Simulation summary

formula, symmetry, system, method, remark, result
GeS₂Sr₂Te₂, P2₁/m, n-type carriers, r2SCAN + spin-orbit coupling, "The undoped crystal's own electrons and holes change the coefficient by 10 μV/K or more up to 10¹⁹ per cm³ at 900 K, and the second set's often at heavier doping and lower temperature too. Those values hang on the gap, and on giving electrons and holes the same relaxation time. r2SCAN usually makes a gap too narrow. HSE06 gives these bands a gap of 0.99 eV", thermoelectric power at 300 K and a carrier density of 1e+18 cm⁻³ -420 μV K⁻¹; thermoelectric power at 300 K and a carrier density of 1e+19 cm⁻³ -228 μV K⁻¹; thermoelectric power at 300 K and a carrier density of 1e+20 cm⁻³ -78 μV K⁻¹; thermoelectric power at 300 K and a carrier density of 1e+21 cm⁻³ -35 μV K⁻¹
As₄GeSe₇, P3̄m1, holes, HSE06 + spin-orbit coupling, -, thermoelectric power at 300 K and a carrier density of 1e+18 cm⁻³ 591 μV K⁻¹; thermoelectric power at 300 K and a carrier density of 1e+19 cm⁻³ 393 μV K⁻¹; thermoelectric power at 300 K and a carrier density of 1e+20 cm⁻³ 201 μV K⁻¹
intermetallic Cs₂In₃, I4/mmm, n-type carriers, r2SCAN + spin-orbit coupling, "The undoped crystal's own electrons and holes change the coefficient by 10 μV/K or more up to 10¹⁹ per cm³ at 300 K, up to 10¹⁹ at 600 K and up to 10²⁰ at 900 K, and the second set's often at heavier doping and lower temperature too. Those values hang on the overlap, and on giving electrons and holes the same relaxation time. r2SCAN can close a real gap. HSE06 gives these bands a gap of 0.16 eV", thermoelectric power at 300 K and a carrier density of 1e+18 cm⁻³ -86 μV K⁻¹; thermoelectric power at 300 K and a carrier density of 1e+19 cm⁻³ -91 μV K⁻¹; thermoelectric power at 300 K and a carrier density of 1e+20 cm⁻³ -39 μV K⁻¹
ordered ZnSiSb₀.₅As₁.₅, C2, n-type carriers, r2SCAN + spin-orbit coupling, -, thermoelectric power at 300 K and a carrier density of 1e+18 cm⁻³ -264 μV K⁻¹; thermoelectric power at 300 K and a carrier density of 1e+19 cm⁻³ -128 μV K⁻¹; thermoelectric power at 300 K and a carrier density of 1e+20 cm⁻³ -83 μV K⁻¹; thermoelectric power at 300 K and a carrier density of 1e+21 cm⁻³ -45 μV K⁻¹
Sb₂Sn₂Te₅, P3̄m1, holes, HSE06 + spin-orbit coupling, -, thermoelectric power at 300 K and a carrier density of 1e+18 cm⁻³ 331 μV K⁻¹; thermoelectric power at 300 K and a carrier density of 1e+19 cm⁻³ 235 μV K⁻¹; thermoelectric power at 300 K and a carrier density of 1e+20 cm⁻³ 133 μV K⁻¹
Bi2ZnPdO6, R3, electrons, r2SCAN + spin-orbit coupling, "The undoped crystal's own electrons and holes change the coefficient by 10 μV/K or more up to 10¹⁹ per cm³ at 900 K, and the second set's often at heavier doping and lower temperature too. Those values hang on the gap, and on giving electrons and holes the same relaxation time. r2SCAN usually makes a gap too narrow. HSE06 gives these bands a gap of 1.74 eV", thermoelectric power at 300 K and a carrier density of 1e+18 cm⁻³ -542 μV K⁻¹; thermoelectric power at 300 K and a carrier density of 1e+19 cm⁻³ -345 μV K⁻¹; thermoelectric power at 300 K and a carrier density of 1e+20 cm⁻³ -160 μV K⁻¹; thermoelectric power at 300 K and a carrier density of 1e+21 cm⁻³ -44 μV K⁻¹
AsCuO₃, R3̄, holes, HSE06 + spin-orbit coupling, "The holes are so heavy that they may hop rather than move in bands, which the calculation assumes", thermoelectric power at 300 K and a carrier density of 1e+18 cm⁻³ 819 μV K⁻¹; thermoelectric power at 300 K and a carrier density of 1e+19 cm⁻³ 620 μV K⁻¹; thermoelectric power at 300 K and a carrier density of 1e+20 cm⁻³ 422 μV K⁻¹; thermoelectric power at 300 K and a carrier density of 1e+21 cm⁻³ 224 μV K⁻¹
Ca3BiAs, Pmmn, electrons, r2SCAN + spin-orbit coupling, "The undoped crystal's own electrons and holes change the coefficient by 10 μV/K or more up to 10¹⁹ per cm³ at 900 K, and the second set's often at heavier doping and lower temperature too. Those values hang on the gap, and on giving electrons and holes the same relaxation time. r2SCAN usually makes a gap too narrow. HSE06 gives these bands a gap of 0.90 eV", thermoelectric power at 300 K and a carrier density of 1e+18 cm⁻³ -502 μV K⁻¹; thermoelectric power at 300 K and a carrier density of 1e+19 cm⁻³ -318 μV K⁻¹; thermoelectric power at 300 K and a carrier density of 1e+20 cm⁻³ -182 μV K⁻¹; thermoelectric power at 300 K and a carrier density of 1e+21 cm⁻³ -59 μV K⁻¹
strontium ruthenium hydride (Sr₂RuH₆), Fm3̄m, n-type carriers, r2SCAN + spin-orbit coupling, -, thermoelectric power at 300 K and a carrier density of 1e+18 cm⁻³ -551 μV K⁻¹; thermoelectric power at 300 K and a carrier density of 1e+19 cm⁻³ -354 μV K⁻¹; thermoelectric power at 300 K and a carrier density of 1e+20 cm⁻³ -170 μV K⁻¹; thermoelectric power at 300 K and a carrier density of 1e+21 cm⁻³ -50 μV K⁻¹
Cu2ZnSiSe2S2, Fmm2, electrons, r2SCAN + spin-orbit coupling, -, thermoelectric power at 300 K and a carrier density of 1e+18 cm⁻³ -285 μV K⁻¹; thermoelectric power at 300 K and a carrier density of 1e+19 cm⁻³ -116 μV K⁻¹; thermoelectric power at 300 K and a carrier density of 1e+20 cm⁻³ -46 μV K⁻¹
AgAsO₆Te, P3̄1c, n-type carriers, HSE06 + spin-orbit coupling, -, thermoelectric power at 300 K and a carrier density of 1e+18 cm⁻³ -365 μV K⁻¹; thermoelectric power at 300 K and a carrier density of 1e+19 cm⁻³ -179 μV K⁻¹; thermoelectric power at 300 K and a carrier density of 1e+20 cm⁻³ -52 μV K⁻¹
copper gold selenide (CuAuSe₄), P2₁/m, holes, r2SCAN + spin-orbit coupling, "The undoped crystal's own electrons and holes change the coefficient by 10 μV/K or more up to 10¹⁹ per cm³ at 300 K, up to 10²⁰ at 600 K and up to 10²⁰ at 900 K, and the second set's often at heavier doping and lower temperature too. Those values, of which some even have their sign reversed, hang on the gap, and on giving electrons and holes the same relaxation time. r2SCAN usually makes a gap too narrow. HSE06 gives these bands a gap of 0.52 eV", thermoelectric power at 300 K and a carrier density of 1e+19 cm⁻³ 244 μV K⁻¹; thermoelectric power at 300 K and a carrier density of 1e+20 cm⁻³ 102 μV K⁻¹; thermoelectric power at 300 K and a carrier density of 1e+21 cm⁻³ 33 μV K⁻¹
thorium chromium boride (ThCr₂B₆), Immm, holes, r2SCAN + spin-orbit coupling, "The undoped crystal's own electrons and holes change the coefficient by 10 μV/K or more up to 10²¹ per cm³ at 300 K, up to 10²¹ at 600 K and up to 10²¹ at 900 K, and the second set's often at heavier doping and lower temperature too. Those values hang on the overlap, and on giving electrons and holes the same relaxation time. r2SCAN can close a real gap", thermoelectric power at 300 K and a carrier density of 1e+18 cm⁻³ 13 μV K⁻¹; thermoelectric power at 300 K and a carrier density of 1e+19 cm⁻³ 13 μV K⁻¹; thermoelectric power at 300 K and a carrier density of 1e+20 cm⁻³ 13 μV K⁻¹; thermoelectric power at 300 K and a carrier density of 1e+21 cm⁻³ 12 μV K⁻¹
NaBeAs, P63/mmc, holes, HSE06 + spin-orbit coupling, -, thermoelectric power at 300 K and a carrier density of 1e+18 cm⁻³ 450 μV K⁻¹; thermoelectric power at 300 K and a carrier density of 1e+19 cm⁻³ 258 μV K⁻¹; thermoelectric power at 300 K and a carrier density of 1e+20 cm⁻³ 109 μV K⁻¹; thermoelectric power at 300 K and a carrier density of 1e+21 cm⁻³ 45 μV K⁻¹
Ga₂O₆SiSr, C2/c, holes, HSE06 + spin-orbit coupling, -, thermoelectric power at 300 K and a carrier density of 1e+18 cm⁻³ 612 μV K⁻¹; thermoelectric power at 300 K and a carrier density of 1e+19 cm⁻³ 414 μV K⁻¹; thermoelectric power at 300 K and a carrier density of 1e+20 cm⁻³ 223 μV K⁻¹; thermoelectric power at 300 K and a carrier density of 1e+21 cm⁻³ 76 μV K⁻¹
CdCu₂SSe₃Si, Cm, n-type carriers, HSE06 + spin-orbit coupling, -, thermoelectric power at 300 K and a carrier density of 1e+18 cm⁻³ -261 μV K⁻¹; thermoelectric power at 300 K and a carrier density of 1e+19 cm⁻³ -98 μV K⁻¹; thermoelectric power at 300 K and a carrier density of 1e+20 cm⁻³ -27 μV K⁻¹
RbHoS2, R-3m, electrons, HSE, -, thermoelectric power at 300 K and a carrier density of 1e+18 cm⁻³ -526 μV K⁻¹; thermoelectric power at 300 K and a carrier density of 1e+19 cm⁻³ -329 μV K⁻¹; thermoelectric power at 300 K and a carrier density of 1e+20 cm⁻³ -148 μV K⁻¹; thermoelectric power at 300 K and a carrier density of 1e+21 cm⁻³ -40 μV K⁻¹
strontium yttrium gold selenide (SrYAuSe₃), P2₁/m, n-type carriers, HSE06 + spin-orbit coupling, -, thermoelectric power at 300 K and a carrier density of 1e+18 cm⁻³ -434 μV K⁻¹; thermoelectric power at 300 K and a carrier density of 1e+19 cm⁻³ -247 μV K⁻¹; thermoelectric power at 300 K and a carrier density of 1e+20 cm⁻³ -86 μV K⁻¹
barium borophosphate (BaBPO₅), P3₁21, n-type carriers, HSE06 + spin-orbit coupling, -, thermoelectric power at 300 K and a carrier density of 1e+18 cm⁻³ -400 μV K⁻¹; thermoelectric power at 300 K and a carrier density of 1e+19 cm⁻³ -210 μV K⁻¹; thermoelectric power at 300 K and a carrier density of 1e+20 cm⁻³ -67 μV K⁻¹
SrHI, P4/nmm, electrons, HSE06 + spin-orbit coupling, -, thermoelectric power at 300 K and a carrier density of 1e+18 cm⁻³ -446 μV K⁻¹; thermoelectric power at 300 K and a carrier density of 1e+19 cm⁻³ -253 μV K⁻¹; thermoelectric power at 300 K and a carrier density of 1e+20 cm⁻³ -104 μV K⁻¹; thermoelectric power at 300 K and a carrier density of 1e+21 cm⁻³ -33 μV K⁻¹
AsBiOSr₄, I4mm, holes, r2SCAN + spin-orbit coupling, -, thermoelectric power at 300 K and a carrier density of 1e+18 cm⁻³ 449 μV K⁻¹; thermoelectric power at 300 K and a carrier density of 1e+19 cm⁻³ 253 μV K⁻¹; thermoelectric power at 300 K and a carrier density of 1e+20 cm⁻³ 76 μV K⁻¹; thermoelectric power at 300 K and a carrier density of 1e+21 cm⁻³ 26 μV K⁻¹
BLi₂NaO₈P₂, P1̄, holes, HSE06 + spin-orbit coupling, -, thermoelectric power at 300 K and a carrier density of 1e+18 cm⁻³ 677 μV K⁻¹; thermoelectric power at 300 K and a carrier density of 1e+19 cm⁻³ 479 μV K⁻¹; thermoelectric power at 300 K and a carrier density of 1e+20 cm⁻³ 283 μV K⁻¹; thermoelectric power at 300 K and a carrier density of 1e+21 cm⁻³ 110 μV K⁻¹
GeTeZr, P4/nmm, holes, HSE06 + spin-orbit coupling, -, thermoelectric power at 300 K and a carrier density of 1e+21 cm⁻³ -6 μV K⁻¹
barium silver fluoride (BaAgF₅), P1̄, holes, HSE06 + spin-orbit coupling, -, thermoelectric power at 300 K and a carrier density of 1e+18 cm⁻³ 746 μV K⁻¹; thermoelectric power at 300 K and a carrier density of 1e+19 cm⁻³ 547 μV K⁻¹; thermoelectric power at 300 K and a carrier density of 1e+20 cm⁻³ 349 μV K⁻¹; thermoelectric power at 300 K and a carrier density of 1e+21 cm⁻³ 152 μV K⁻¹
C₁₆H₈Cl₂Cu₂N₄O₂, P1̄, holes, HSE06 + spin-orbit coupling, "The holes are so heavy that they may hop rather than move in bands, which the calculation assumes", thermoelectric power at 300 K and a carrier density of 1e+18 cm⁻³ 692 μV K⁻¹; thermoelectric power at 300 K and a carrier density of 1e+19 cm⁻³ 493 μV K⁻¹; thermoelectric power at 300 K and a carrier density of 1e+20 cm⁻³ 296 μV K⁻¹; thermoelectric power at 300 K and a carrier density of 1e+21 cm⁻³ 110 μV K⁻¹
montebrasite (AlHLiO₅P), -, n-type carriers, HSE06 + spin-orbit coupling, -, thermoelectric power at 300 K and a carrier density of 1e+18 cm⁻³ -406 μV K⁻¹; thermoelectric power at 300 K and a carrier density of 1e+19 cm⁻³ -215 μV K⁻¹; thermoelectric power at 300 K and a carrier density of 1e+20 cm⁻³ -69 μV K⁻¹
Al₂GeO₆Sr, C2/c, n-type carriers, HSE06 + spin-orbit coupling, -, thermoelectric power at 300 K and a carrier density of 1e+18 cm⁻³ -387 μV K⁻¹; thermoelectric power at 300 K and a carrier density of 1e+19 cm⁻³ -198 μV K⁻¹; thermoelectric power at 300 K and a carrier density of 1e+20 cm⁻³ -60 μV K⁻¹
yttrium copper indium sulfide (Y₂CuInS₄), Cmcm, holes, HSE06 + spin-orbit coupling, -, thermoelectric power at 300 K and a carrier density of 1e+18 cm⁻³ 434 μV K⁻¹; thermoelectric power at 300 K and a carrier density of 1e+19 cm⁻³ 242 μV K⁻¹; thermoelectric power at 300 K and a carrier density of 1e+20 cm⁻³ 86 μV K⁻¹; thermoelectric power at 300 K and a carrier density of 1e+21 cm⁻³ 50 μV K⁻¹
ordered Cd₀.₁₂₅Zn₀.₈₇₅Se, F4̄3m, n-type carriers, r2SCAN + spin-orbit coupling, -, thermoelectric power at 300 K and a carrier density of 1e+18 cm⁻³ -229 μV K⁻¹; thermoelectric power at 300 K and a carrier density of 1e+19 cm⁻³ -80 μV K⁻¹; thermoelectric power at 300 K and a carrier density of 1e+20 cm⁻³ -22 μV K⁻¹
PdSe, P42/m, electrons, HSE06 + spin-orbit coupling, -, thermoelectric power at 300 K and a carrier density of 1e+18 cm⁻³ -369 μV K⁻¹; thermoelectric power at 300 K and a carrier density of 1e+19 cm⁻³ -184 μV K⁻¹; thermoelectric power at 300 K and a carrier density of 1e+20 cm⁻³ -50 μV K⁻¹
ordered Cd₀.₅Zn₀.₅S, Pna2₁, holes, HSE06 + spin-orbit coupling, -, thermoelectric power at 300 K and a carrier density of 1e+18 cm⁻³ 552 μV K⁻¹; thermoelectric power at 300 K and a carrier density of 1e+19 cm⁻³ 357 μV K⁻¹; thermoelectric power at 300 K and a carrier density of 1e+20 cm⁻³ 179 μV K⁻¹; thermoelectric power at 300 K and a carrier density of 1e+21 cm⁻³ 67 μV K⁻¹
dicalcium stannate (Ca₂SnO₄), Pbam, n-type carriers, r2SCAN + spin-orbit coupling, -, thermoelectric power at 300 K and a carrier density of 1e+18 cm⁻³ -374 μV K⁻¹; thermoelectric power at 300 K and a carrier density of 1e+19 cm⁻³ -186 μV K⁻¹; thermoelectric power at 300 K and a carrier density of 1e+20 cm⁻³ -55 μV K⁻¹